V2Co21B6 in Fm-3m | r2SCAN | average linear CTE at 1000 K: 10.9 ppm/°C | average linear CTE at 1300 K: 11.0 ppm/°C
Nb₁₂Ga₃Ge in Pmmm, #47 | r2SCAN | L* (CIELAB colour): 81 | color coordinate a*: 1 | CIELAB b*: 4 | CIE 1976 a,b chroma: 4
CrAl₁₀ in Fd3̄m, #227 | r2SCAN | Bader partial charge averaged over Cr sites: -1.83 e | Bader partial charge averaged over Al sites: 0.18 e
SrCaMgBi₂ in Cmc2₁, #36 | r2SCAN (remark: signs depend on the cell's orientation) | second-order NLO tensor element d33: -37.6 pm/V | second-order NLO tensor element d31: -25.8 pm/V | second-order NLO tensor element d32: 20.4 pm/V
Ca₂SnGeTe₄ in P2/m, #10 | r2SCAN+rVV10 | formation energy relative to the convex hull: 86 meV per atom | cohesive energy: 3.71 eV per atom | density: 5.24 g/cc | formation energy E_f calculated with spin–orbit coupling (SOC): -0.955 eV per atom
HfTiP2 in P-3m1 | r2SCAN | formation energy per atom: -1.4 eV per atom
Rb2Ga2O(PO4)2 in P-1 | r2SCAN | phosphorus 3p occupation number per atom: 1.1 | VBM-referenced center of mass of the occupied P 3p partial DOS: -4.74 eV | oxygen 2p occupation number per atom: 5.0 | VBM-referenced center of mass of the occupied O 2p partial DOS: -2.36 eV
CaLa2CoO6 in R-3 | vdW-DF-C09 | density of states within about 0.4 eV of the Fermi energy: 0.409 states/eV per atom | near-E_F spin polarization: -84.34 % | largest single-site spin moment (m_max): 0.782 Bohr magnetons
Pd₂Pt in I4/mmm, #139 | r2SCAN | intensity reflection coefficient at 450 nm: 68 % | intensity reflection coefficient at 550 nm: 73 % | intensity reflection coefficient at 633 nm: 76 % | intensity reflection coefficient at 650 nm: 77 %
SrPd2Sb2 in P4/nmm | r2SCAN | position of the reflectivity dip: 460 nm | dip reflectivity R_dip: 21 %
Sc₃Zr₃In in P6₃/m, #176 | r2SCAN | number of interstitial electrons per formula unit: 0.03
antimony pentachloride in P2₁/c, #14 | vdW-DF3-opt2 | hole effective mass m_h* harmonically averaged over directions: 2.276 m_e